Simulation summary

compound & symmetry & system & functional & remark & result \\
\hline
anatase TiO2 & I41/amd & interstitial Cl, in the growth that favours it most & r2SCAN with HSE06 band edges & further charges may be stable & defect formation energy of the +3 charge state for E$_F$ at the valence band edge -0.40 eV; defect formation energy of the +2 charge state for E$_F$ at the valence band edge 1.82 eV; defect formation energy of the +1 charge state for E$_F$ at the valence band edge 3.00 eV; defect formation energy of the 0 charge state for E$_F$ at the valence band edge 5.33 eV; defect formation energy of the -1 charge state for E$_F$ at the valence band edge 7.43 eV \\
Zn3Ga13 & Cm & - & DFT-r2SCAN & - & orbital-resolved DOS at E$_F$ for Zn 3d (eV⁻¹ per Zn atom) 0.011; orbital-resolved DOS at E$_F$ for Ga 4s (eV⁻¹ per Ga atom) 0.093; orbital-resolved DOS at E$_F$ for Ga 4p (eV⁻¹ per Ga atom) 0.32 \\
Sm2MoO6 & C2/c & at 600 K & DFT-r2SCAN & - & 50% thermal conductivity accumulation frequency at 100 nm grain size 56 1/cm; 90% thermal conductivity accumulation frequency at 100 nm grain size 319 1/cm \\
SrHgO2 & R-3m & - & DFT-r2SCAN & - & formation enthalpy -1.85 eV per atom \\
CaNiO$_3$ & P6$_3$mc & - & r2SCAN+U with spin–orbit coupling & - & undoped thermopower S at 900 K with relaxation time inversely proportional to the DOS 902 μV K⁻¹ \\
Mg3ZnGa3 & C2/m & - & DFT-r2SCAN & - & ρλ product along the least favorable axis 23.2 ×10⁻¹⁶ Ω m² \\
Bi$_2$CoPb$_2$Pd$_5$Se$_4$ & C2 & double counting: fixed, bands: pbesol, kelvin: 600 & PBEsol+DMFT at 600 K with a fixed double counting & - & magnetic-ion character at the poorer band edge in DMFT, set to 0 if gapless or if a wide band determines the gap 0.00 % \\
ordered Rb$_{0.25}$Li$_{0.75}$PaO$_3$ & Im$\bar{3}$ & - & r2SCAN shifted to the HSE06 gap & - & n$_∞$ 1.98; ion-clamped dielectric constant 3.94; RI at 589 nm 2.02; Abbe number 36; absorption threshold for vertical transitions at α = 1 μm⁻¹ 5.35 eV; computed excess of the optical onset over the energy gap 0.25 eV \\
RuS$_3$U & Pnma & - & DFT-r2SCAN & - & average U Bader charge 2.07 e; average Ru Bader charge 0.62 e; average S Bader charge -0.90 e \\
BaIrZn2Sn & P4/mmm & - & DFT-r2SCAN & - & 5s orbital population per Sn atom (occupied states) 1.6; normalized first moment of the occupied Sn 5s projected density of states about E$_F$ -7.91 eV; 5p orbital population per Sn atom (occupied states) 3.4; normalized first moment of the occupied Sn 5p projected density of states about E$_F$ -2.88 eV \\
As$_2$O$_{13}$Pb$_8$ & C2/m & - & r2SCAN shifted to the HSE06 gap & - & absorption threshold for vertical transitions at α = 1 μm⁻¹ 3.44 eV; computed excess of the optical onset over the energy gap 0.30 eV; absorption threshold for vertical transitions at α = 10 μm⁻¹ 4.13 eV; absorption coefficient at 589 nm from direct transitions 0.00 per μm; ideal solar cell efficiency η (thickness L = 0.5 μm, direct absorption) 1.3 % \\
Ag6Zn3F14 & P3 & - & DFT-r2SCAN & - & Pugh ratio (K/G) 4.37; longitudinal sound velocity 3.72 km/s; transverse sound velocity 1.56 km/s; mean sound velocity v$_m$ 1.76 km/s; T$_{Debye}$ 221 K; amorphous limit of the lattice thermal conductivity 0.68 W m-1 K-1 \\